Crystal, Space group, Functional, Result
NaScPaSe4, Imma, r2SCAN+rVV10, minimum Sc–Se interatomic distance 2.72 angstrom; minimum Na–Se interatomic distance 2.78 angstrom; minimum Pa–Se interatomic distance 2.85 angstrom
LaSSn, P4/nmm, r2SCAN+rVV10, minimum Sn–Sn interatomic distance 2.91 angstrom; minimum La–S interatomic distance 2.93 angstrom
C5H6N2S, C2/c, r2SCAN+rVV10, minimum H–N interatomic distance 1.02 angstrom; minimum C–H interatomic distance 1.08 angstrom; minimum C–N interatomic distance 1.33 angstrom; minimum C–S interatomic distance 1.70 angstrom
BaBr₄CuK, P2₁/m, r2SCAN+rVV10, minimum Cu–Br interatomic distance 2.40 angstrom; minimum Ba–Br interatomic distance 3.18 angstrom; minimum K–Br interatomic distance 3.29 angstrom
CuLa₂Mg₄Ru, Amm2, r2SCAN, minimum La–Ru interatomic distance 2.38 angstrom; minimum Mg–Cu interatomic distance 2.73 angstrom; minimum La–Cu interatomic distance 2.93 angstrom
ordered ZnSn₀.₅Si₀.₅P₂, I4̄, r2SCAN, minimum Si–P interatomic distance 2.26 angstrom; minimum Zn–P interatomic distance 2.36 angstrom; minimum Sn–P interatomic distance 2.51 angstrom
ZnV2O6, Pbcn, r2SCAN, minimum V–O interatomic distance 1.67 angstrom; minimum Zn–O interatomic distance 2.02 angstrom
Cs2LiRhI6, P-3m1, r2SCAN+rVV10, minimum Rh–I interatomic distance 2.71 angstrom; minimum Li–I interatomic distance 2.90 angstrom; minimum Cs–I interatomic distance 3.99 angstrom
VW, Imma, r2SCAN, minimum V–W interatomic distance 2.64 angstrom
GdPb3, Pm-3m, r2SCAN, minimum Gd–Pb interatomic distance 3.44 angstrom
Ba₂MoO₆Sr, Fm3̄m, r2SCAN, minimum Mo–O interatomic distance 1.92 angstrom; minimum Sr–O interatomic distance 2.38 angstrom; minimum Ba–O interatomic distance 3.05 angstrom
Ca₂MgNSb, P4/mmm, r2SCAN, minimum Mg–N interatomic distance 2.15 angstrom; minimum Ca–N interatomic distance 2.45 angstrom; minimum Ca–Sb interatomic distance 3.26 angstrom
Y5Ge3, I4/mcm, r2SCAN, minimum Y–Ge interatomic distance 2.90 angstrom
AgO₆Sb₂, C2/m, r2SCAN, minimum Sb–O interatomic distance 1.98 angstrom; minimum Ag–O interatomic distance 2.14 angstrom
Ba₂BiCdP, P2₁/m, r2SCAN+rVV10, minimum Cd–P interatomic distance 2.47 angstrom; minimum Cd–Bi interatomic distance 2.90 angstrom; minimum Ba–P interatomic distance 3.06 angstrom
Ti6ZnSn, P-6m2, r2SCAN, minimum Ti–Ti interatomic distance 2.86 angstrom; minimum Ti–Zn interatomic distance 2.88 angstrom; minimum Ti–Sn interatomic distance 2.89 angstrom
AlGe₂Y₃, Pnma, r2SCAN, minimum Al–Ge interatomic distance 2.53 angstrom; minimum Y–Ge interatomic distance 2.89 angstrom
BaBr₆LaTl, P3̄1c, r2SCAN+rVV10, minimum La–Br interatomic distance 2.94 angstrom; minimum Ba–Br interatomic distance 3.21 angstrom; minimum Tl–Br interatomic distance 3.30 angstrom
HoNiSb₂, P4/nmm, r2SCAN, minimum Ni–Sb interatomic distance 2.53 angstrom; minimum Sb–Sb interatomic distance 3.06 angstrom; minimum Ho–Ni interatomic distance 3.10 angstrom
Al₃CuNi₆, P2₁/m, r2SCAN, minimum Ni–Al interatomic distance 2.40 angstrom; minimum Ni–Cu interatomic distance 2.44 angstrom; minimum Ni–Ni interatomic distance 2.45 angstrom
Br₆CrLiTl₂, P2₁/c, r2SCAN+U+rVV10, minimum Cr–Br interatomic distance 2.52 angstrom; minimum Li–Br interatomic distance 2.68 angstrom; minimum Tl–Br interatomic distance 3.30 angstrom
Al₃RhY₄, Pmm2, r2SCAN, minimum Rh–Al interatomic distance 2.63 angstrom; minimum Al–Al interatomic distance 2.68 angstrom; minimum Y–Rh interatomic distance 2.93 angstrom; minimum Y–Al interatomic distance 3.02 angstrom
Ca3Ga4Si2, C2/m, r2SCAN, minimum Ga–Ga interatomic distance 2.39 angstrom; minimum Ga–Si interatomic distance 2.39 angstrom; minimum Ca–Ga interatomic distance 3.16 angstrom
BiSeTe₂Y₄, P2/m, r2SCAN+rVV10, minimum Y–Se interatomic distance 2.89 angstrom; minimum Y–Bi interatomic distance 3.05 angstrom; minimum Y–Te interatomic distance 3.05 angstrom
LiBi(CO3)2, R-3, r2SCAN, minimum C–O interatomic distance 1.29 angstrom; minimum Li–O interatomic distance 2.13 angstrom; minimum Bi–O interatomic distance 2.40 angstrom
La6RhGe2S14, P1, r2SCAN, minimum Ge–S interatomic distance 2.18 angstrom; minimum Rh–S interatomic distance 2.46 angstrom; minimum La–S interatomic distance 2.81 angstrom
FeSi, C2/m, r2SCAN, minimum Fe–Si interatomic distance 2.36 angstrom
Co2Pd5Pt5, C2/m, r2SCAN, minimum Co–Pt interatomic distance 2.69 angstrom; minimum Pd–Pt interatomic distance 2.70 angstrom; minimum Pt–Pt interatomic distance 2.70 angstrom; minimum Co–Pd interatomic distance 2.71 angstrom
C₄SiTi₆, Cmcm, r2SCAN, minimum Ti–C interatomic distance 2.06 angstrom; minimum Ti–Si interatomic distance 2.54 angstrom
F₄ScTl, C2/c, r2SCAN, minimum Sc–F interatomic distance 1.98 angstrom; minimum Tl–F interatomic distance 2.57 angstrom
HgI₂Zr, R3m, r2SCAN+rVV10, minimum Zr–I interatomic distance 2.92 angstrom; minimum Hg–I interatomic distance 3.71 angstrom
Cs₆I₄S, R3̄c, r2SCAN+rVV10, minimum Cs–S interatomic distance 3.27 angstrom; minimum Cs–I interatomic distance 3.82 angstrom